Simulation summary

MgCu2SiTe3Se (Cm); PBEsol+U; unit cell volume (Z = 2): 413.0 Å³
orthorhombic chromium diiodide; rVV10; unit cell volume: 402.7 Å³; number of formula units Z: 4
K2PbBi2 (Ibam); vdW-DF2; unit cell volume: 946.6 Å³; number of atoms in the cell: 20
KNa2AgBr4 (P4/mmm); r2SCAN+rVV10; unit cell volume (8 atoms): 219.0 Å³